First-principles data

| Formula | Symmetry | Theory | Remark | Result |
|---|---|---|---|---|
| YAlSe3 | P63/mmc | SevenNet-l3i5 (machine-learned potential) | - | conventional cell volume 260.7 Å³; number of atoms in the cell 10; volume per atom 26.07 Å³ |
| Hf2IrRhAs2 | P-4m2 | PET-OMat-S+D3(BJ) (machine-learned potential) | - | unit cell volume 110.4 Å³; number of atoms in the cell 6 |
| HfNb2Te6 | P-31m, no. 162 | rVV10 | - | unit cell volume 259.3 Å³; number of formula units Z 1; volume per atom 28.82 Å³ |
| CoPd5 | R32, no. 155 | MEAM (force field) | - | cell volume V (hexagonal axes) 251.2 Å³; number of atoms in the cell 18; volume per atom 13.95 Å³ |
| InBiSbAsSeTe5 | Pm, no. 6 | PBE+D3(BJ) | - | volume of the conventional unit cell 296.2 Å³; number of atoms in the cell 10 |
| Sc2RuPd | Fm-3m, no. 225 | DFT-r2SCAN | - | unit cell volume 270.2 Å³; number of formula units Z 4 |
| ordered Na0.25Li0.75I | Pmn21, no. 31 | DFT-r2SCAN | - | unit-cell volume (16 atoms) 568.8 Å³; volume per atom 35.55 Å³ |
| Al2HfO5 | Cmcm, no. 63 | DFT-r2SCAN | - | conventional cell volume 353.3 Å³; number of atoms in the cell 32; volume per atom 11.04 Å³ |
| ordered Nb0.5Ta0.5Al3 | Cmmm, no. 65 | DFT-PBEsol | - | unit cell volume 249.9 Å³; number of atoms in the cell 16; volume per atom 15.62 Å³ |
| SnSi7 | Cm, no. 8 | SevenNet-l3i5 (machine-learned potential) | - | volume of the unit cell 352.7 Å³; number of formula units Z 2 |
| Mg2TeO5 | Cmcm | r2SCAN+D3(BJ)-ATM | - | conventional cell volume (Z = 4) 386.6 Å³ |
| Ti3NbC2N2 | R-3m, no. 166 | DFT-PBEsol | - | unit-cell volume (hexagonal axes) 237.7 Å³; number of atoms in the cell 24; volume per atom 9.902 Å³ |
| Cd3Hg3S4Te2 | P3m1, no. 156 | DFT-r2SCAN | - | unit cell volume (Z = 1) 344.4 Å³ |
| Au2RuO5 | Imma, no. 74 | DFT-r2SCAN | - | conventional cell volume 926.7 Å³; number of formula units Z 8 |
| NaAlPH | P63mc, no. 186 | DFT-r2SCAN | - | conventional cell volume (8 atoms) 137.9 Å³ |
| GeNbTe4 | Cmc21, no. 36 | r2SCAN+rVV10 | - | volume of the unit cell (24 atoms) 675.8 Å³ |
| ordered Ga0.2Al0.8P | Imm2, no. 44 | MACE-MPA-0+D3(BJ) (machine-learned potential) | - | volume of the unit cell 403.4 Å³; number of atoms in the cell 20; volume per atom 20.17 Å³ |
| SiNCl | Pca21, no. 29 | r2SCAN+D4 | - | unit cell volume (12 atoms) 210.1 Å³ |
| Ti5Mo5Ge2B4 | Cm, no. 8 | DFT-PBE | - | cell volume V (32 atoms) 421.4 Å³; volume per atom 13.17 Å³ |
| InCr5Se8 | Cm | DFT-r2SCAN | - | unit cell volume 610.4 Å³; number of atoms in the cell 28 |
| LiNbO3-type ZnSnO3 | R3c | DFT-r2SCAN | - | unit-cell volume (hexagonal axes, Z = 6) 337.2 Å³ |
| zinc-blende BP | F-43m | DFT (LDA) | - | volume of the conventional unit cell 90.35 Å³; number of atoms in the cell 8 |
| Ce2Ni2Sn | Immm, no. 71 | DFT-r2SCAN | - | cell volume V 211.2 Å³; number of atoms in the cell 10 |
| Cd3Pb5O8 | Cm, no. 8 | MACE-MPA-0 (machine-learned potential) | - | unit-cell volume 606.5 Å³; number of atoms in the cell 32 |
| InAlPSb | P3m1, no. 156 | DFT (LDA) | - | volume of the unit cell 319.2 Å³; number of formula units Z 3 |
| WC-type ZrTe | - | PET-OMAD-S (machine-learned potential) | - | cell volume (2 atoms) 46.80 Å³ |
| CoNiTi2O6 | R3 | CHGNet 0.3.0 (machine-learned potential) | not the ground state | cell volume V (hexagonal axes) 313.7 Å³; number of formula units Z 3 |
| Nb4ZnSi | P4/mcc | DFT-r2SCAN | - | unit cell volume 197.9 Å³; number of formula units Z 2 |
| CaCu5-type LaNi5 | - | RPBE | - | cell volume 87.88 Å³; number of formula units Z 1 |
| cubic Hf3N4 | I-43d | HISS | - | unit cell volume 298.3 Å³; number of atoms in the cell 28; volume per atom 10.66 Å³ |
| Zr2Ga2Al | P4/mbm, no. 127 | DFT-r2SCAN | - | volume of the conventional unit cell 182.9 Å³; number of formula units Z 2 |
| TaAlW5Mo | R3m | PET-OMat-S (machine-learned potential) | - | volume of the conventional unit cell (hexagonal axes, 24 atoms) 388.8 Å³ |